DFT results

With r2SCAN+rVV10, we obtain for Ca2Co (Pnma) a hull distance of 131 meV atom⁻¹, an E_coh per atom of 3.01 eV/atom, a DOS at the Fermi level of 0.83 per eV per atom, an unenhanced Sommerfeld coefficient γ of 5.91 mJ/(mol K²) and a volumetric mass density of 2.57 g/cm^3.
With r²SCAN, we obtain for Pd4Pt3Cu (C2/m) a hull distance of 29 meV atom⁻¹, an E_coh per atom of 4.71 eV/atom, a DOS at the Fermi level of 1.36 per eV per atom, an unenhanced Sommerfeld coefficient γ of 25.60 mJ/(mol K²), a volumetric mass density of 15.18 g/cm^3 and a ΔEf with SOC of -0.054 eV/atom.
With r²SCAN, we obtain for CaSc5Al3 (P63/mcm) a hull distance of 59 meV atom⁻¹, an E_coh per atom of 3.96 eV/atom, a DOS at the Fermi level of 0.73 per eV per atom, an unenhanced Sommerfeld coefficient γ of 15.57 mJ/(mol K²) and a volumetric mass density of 2.86 g/cm^3.
Calculations on MnFe4Si3 (Amm2) with r²SCAN yield a hull distance of 15 meV atom⁻¹, an E_coh per atom of 4.76 eV/atom, a DOS at the Fermi level of 0.60 per eV per atom, an unenhanced Sommerfeld coefficient γ of 11.28 mJ/(mol K²) and a volumetric mass density of 6.49 g/cm^3.
With r²SCAN, we obtain for MgZnGaAl2 (I4mm) a hull distance of 36 meV atom⁻¹, an E_coh per atom of 2.70 eV/atom, a DOS at the Fermi level of 0.21 per eV per atom, an unenhanced Sommerfeld coefficient γ of 2.50 mJ/(mol K²) and a volumetric mass density of 3.94 g/cm^3.
With r²SCAN, we obtain for Ni3Sn4 (C2/m) a hull distance of 7 meV atom⁻¹, an E_coh per atom of 4.03 eV/atom, a DOS at the Fermi level of 0.39 per eV per atom, an unenhanced Sommerfeld coefficient γ of 6.51 mJ/(mol K²), a volumetric mass density of 8.71 g/cm^3 and a ΔEf with SOC of -0.170 eV/atom. Experiment gives it a density of 8.65 g/cm³ (298 K) and a formation enthalpy of -168 kJ/mol (298 K).
Calculations on BaPd3Sb (Imma) with r²SCAN yield a hull distance of 41 meV atom⁻¹, an E_coh per atom of 4.08 eV/atom, a DOS at the Fermi level of 0.34 per eV per atom, an unenhanced Sommerfeld coefficient γ of 4.00 mJ/(mol K²), a volumetric mass density of 7.99 g/cm^3 and a ΔEf with SOC of -0.694 eV/atom.
With r²SCAN, we obtain for IrSi2 (Fm-3m) a hull distance of 58 meV atom⁻¹, an E_coh per atom of 6.02 eV/atom, a DOS at the Fermi level of 0.31 per eV per atom, an unenhanced Sommerfeld coefficient γ of 2.16 mJ/(mol K²), a volumetric mass density of 9.02 g/cm^3 and a ΔEf with SOC of -0.532 eV/atom.
Calculations on Ba2AlSn2 (C2/m) with r²SCAN yield a hull distance of 64 meV atom⁻¹, an E_coh per atom of 3.46 eV/atom, a DOS at the Fermi level of 0.45 per eV per atom, an unenhanced Sommerfeld coefficient γ of 5.25 mJ/(mol K²), a volumetric mass density of 4.95 g/cm^3 and a ΔEf with SOC of -0.623 eV/atom.
Calculations on Eu2MgTcO6 (C2/m) with r²SCAN yield a hull distance of 0.0 meV atom⁻¹, an E_coh per atom of 5.68 eV/atom, a DOS at the Fermi level of 0.80 per eV per atom, an unenhanced Sommerfeld coefficient γ of 18.8 mJ/(mol K²) and a volumetric mass density of 7.27 g/cm^3.
Calculations on Zr2TiN3 (Immm) with r²SCAN yield a hull distance of 63 meV atom⁻¹, an E_coh per atom of 6.96 eV/atom, a DOS at the Fermi level of 0.38 per eV per atom, an unenhanced Sommerfeld coefficient γ of 5.34 mJ/(mol K²) and a volumetric mass density of 6.68 g/cm^3.
With r²SCAN, we obtain for MgIn2Ga6 (P6/mmm) a hull distance of 107 meV atom⁻¹, an E_coh per atom of 2.56 eV/atom, a DOS at the Fermi level of 0.33 per eV per atom, an unenhanced Sommerfeld coefficient γ of 7.02 mJ/(mol K²) and a volumetric mass density of 5.79 g/cm^3.
Calculations on Y6AlTe5 (C2/m) with r2SCAN+rVV10 yield a hull distance of 0.0 meV atom⁻¹, an E_coh per atom of 4.94 eV/atom, a DOS at the Fermi level of 0.43 per eV per atom, an unenhanced Sommerfeld coefficient γ of 12.2 mJ/(mol K²), a volumetric mass density of 5.73 g/cm^3 and a ΔEf with SOC of -1.406 eV/atom.
With r²SCAN, we obtain for Ta2Ru5Rh (Pbam) a hull distance of 54 meV atom⁻¹, an E_coh per atom of 6.88 eV/atom, a DOS at the Fermi level of 0.99 per eV per atom, an unenhanced Sommerfeld coefficient γ of 18.72 mJ/(mol K²), a volumetric mass density of 13.9 g/cm^3 and a ΔEf with SOC of -0.280 eV/atom.
With r²SCAN, we obtain for FePt2Au (R-3m) a hull distance of 79 meV atom⁻¹, an E_coh per atom of 5.02 eV/atom, a DOS at the Fermi level of 0.57 per eV per atom, an unenhanced Sommerfeld coefficient γ of 5.40 mJ/(mol K²), a volumetric mass density of 17.49 g/cm^3 and a ΔEf with SOC of -0.142 eV/atom.
Calculations on Sr5Mg2Zn (Pbam) with r²SCAN yield a hull distance of 57 meV atom⁻¹, an E_coh per atom of 1.77 eV/atom, a DOS at the Fermi level of 0.65 per eV per atom, an unenhanced Sommerfeld coefficient γ of 12.24 mJ/(mol K²) and a volumetric mass density of 2.89 g/cm^3.
Calculations on Eu2NI (R-3m) with r2SCAN+rVV10 yield a hull distance of 5 meV atom⁻¹, an E_coh per atom of 4.21 eV/atom, a DOS at the Fermi level of 0.60 per eV per atom, an unenhanced Sommerfeld coefficient γ of 5.68 mJ/(mol K²), a volumetric mass density of 7.61 g/cm^3 and a ΔEf with SOC of -1.451 eV/atom.
Calculations on PtCu3Zn (C2/m) with r²SCAN yield a hull distance of 61 meV atom⁻¹, an E_coh per atom of 3.97 eV/atom, a DOS at the Fermi level of 0.31 per eV per atom, an unenhanced Sommerfeld coefficient γ of 3.65 mJ/(mol K²), a volumetric mass density of 11.8 g/cm^3 and a ΔEf with SOC of -0.194 eV/atom.
With r2SCAN+rVV10, we obtain for Ba3SrAu2 (C2/m) a hull distance of 30 meV atom⁻¹, an E_coh per atom of 3.21 eV/atom, a DOS at the Fermi level of 0.87 per eV per atom, an unenhanced Sommerfeld coefficient γ of 12.30 mJ/(mol K²), a volumetric mass density of 5.36 g/cm^3 and a ΔEf with SOC of -0.504 eV/atom.
With r²SCAN, we obtain for Hf4InC2Bi (P-6m2) a hull distance of 34 meV atom⁻¹, an E_coh per atom of 6.40 eV/atom, a DOS at the Fermi level of 0.24 per eV per atom, an unenhanced Sommerfeld coefficient γ of 4.56 mJ/(mol K²), a volumetric mass density of 12.35 g/cm^3 and a ΔEf with SOC of -0.723 eV/atom.
Calculations on Ta11W (Cmmm) with r²SCAN yield a hull distance of 14 meV atom⁻¹, an E_coh per atom of 7.97 eV/atom, a DOS at the Fermi level of 1.15 per eV per atom, an unenhanced Sommerfeld coefficient γ of 32.6 mJ/(mol K²), a volumetric mass density of 16.86 g/cm^3 and a ΔEf with SOC of -0.014 eV/atom.
With r²SCAN, we obtain for ZrCrAl6 (P4/mmm) a hull distance of 29 meV atom⁻¹, an E_coh per atom of 4.18 eV/atom, a DOS at the Fermi level of 0.33 per eV per atom, an unenhanced Sommerfeld coefficient γ of 6.32 mJ/(mol K²) and a volumetric mass density of 3.94 g/cm^3.
Calculations on Hf2MnAu (P4/mmm) with r²SCAN yield a hull distance of 91 meV atom⁻¹, an E_coh per atom of 5.14 eV/atom, a DOS at the Fermi level of 0.58 per eV per atom, an unenhanced Sommerfeld coefficient γ of 5.48 mJ/(mol K²), a volumetric mass density of 13.66 g/cm^3 and a ΔEf with SOC of -0.321 eV/atom.
With r²SCAN, we obtain for BaSrLa2Ir (P4/mmm) a hull distance of 96 meV atom⁻¹, an E_coh per atom of 4.08 eV/atom, a DOS at the Fermi level of 0.81 per eV per atom, an unenhanced Sommerfeld coefficient γ of 9.55 mJ/(mol K²), a volumetric mass density of 5.65 g/cm^3 and a ΔEf with SOC of -0.302 eV/atom.
With r²SCAN, we obtain for Sc2TiNbGe2 (P-4m2) a hull distance of 0.0 meV atom⁻¹, an E_coh per atom of 5.26 eV/atom, a DOS at the Fermi level of 0.58 per eV per atom, an unenhanced Sommerfeld coefficient γ of 8.22 mJ/(mol K²) and a volumetric mass density of 5.56 g/cm^3.
Calculations on RbSnGeTe3 (Cmcm) with r2SCAN+rVV10 yield a hull distance of 42 meV atom⁻¹, an E_coh per atom of 3.10 eV/atom, a DOS at the Fermi level of 0.17 per eV per atom, an unenhanced Sommerfeld coefficient γ of 2.40 mJ/(mol K²), a volumetric mass density of 5.11 g/cm^3 and a ΔEf with SOC of -0.444 eV/atom.
Calculations on Ti4Bi2N (I4/mmm) with r²SCAN yield a hull distance of 68 meV atom⁻¹, an E_coh per atom of 4.71 eV/atom, a DOS at the Fermi level of 0.53 per eV per atom, an unenhanced Sommerfeld coefficient γ of 8.68 mJ/(mol K²), a volumetric mass density of 8.00 g/cm^3 and a ΔEf with SOC of -0.675 eV/atom.
With r²SCAN, we obtain for Ni2AgSn4 (R-3m) a hull distance of 13 meV atom⁻¹, an E_coh per atom of 3.71 eV/atom, a DOS at the Fermi level of 0.35 per eV per atom, an unenhanced Sommerfeld coefficient γ of 5.74 mJ/(mol K²), a volumetric mass density of 8.37 g/cm^3 and a ΔEf with SOC of -0.104 eV/atom.
Calculations on FeNi4Pt3 (Immm) with r²SCAN yield a hull distance of 17 meV atom⁻¹, an E_coh per atom of 5.22 eV/atom, a DOS at the Fermi level of 0.82 per eV per atom, an unenhanced Sommerfeld coefficient γ of 15.36 mJ/(mol K²), a volumetric mass density of 14.31 g/cm^3 and a ΔEf with SOC of -0.172 eV/atom.
Calculations on VRh2Zn (Fm-3m) with r²SCAN yield a hull distance of 20 meV atom⁻¹, an E_coh per atom of 4.74 eV/atom, a DOS at the Fermi level of 0.59 per eV per atom, an unenhanced Sommerfeld coefficient γ of 5.56 mJ/(mol K²) and a volumetric mass density of 9.96 g/cm^3.
Calculations on Sr2PdPt3Al4 (P-4m2) with r²SCAN yield a hull distance of 0.0 meV atom⁻¹, an E_coh per atom of 4.92 eV/atom, a DOS at the Fermi level of 0.47 per eV per atom, an unenhanced Sommerfeld coefficient γ of 11.0 mJ/(mol K²), a volumetric mass density of 8.19 g/cm^3 and a ΔEf with SOC of -0.997 eV/atom.
Calculations on YRuP (P-62m) with r²SCAN yield a hull distance of 66 meV atom⁻¹, an E_coh per atom of 5.78 eV/atom, a DOS at the Fermi level of 0.27 per eV per atom, an unenhanced Sommerfeld coefficient γ of 1.92 mJ/(mol K²) and a volumetric mass density of 7.20 g/cm^3.